| Crystal | Symmetry | Theory | Result |
|---|---|---|---|
| Ba2LaTaO6 | P21/c | r2SCAN | volume of the conventional unit cell 323.8 Å³; number of atoms in the cell 20 |
| HgICl | I-4m2 | HSE06+D3 | unit cell volume (Z = 4) 409.9 Å³ |
| CaSnO2 | P4mm | rev-vdW-DF2 | cell volume 70.07 Å³; number of formula units Z 1 |
| La2Ir | Pnnm | r²SCAN+SOC | conventional cell volume 201.9 Å³; number of formula units Z 2 |
| MgZnTiO4 | Cm | MACE-MPA-0+D3(BJ) (machine-learned potential) | unit cell volume 166.1 Å³; number of formula units Z 2; volume per atom 11.86 Å³ |
| BVO4 | I41/amd | PBEsol | cell volume V (24 atoms) 189.4 Å³; volume per atom 7.891 Å³ |
| K2CaTa2O7 | I4/mmm | HSE06 | unit cell volume (Z = 2) 340.5 Å³; volume per atom 14.19 Å³ |
| YPdAl5 | P4/mmm | r2SCAN | cell volume (Z = 1) 127.5 Å³ |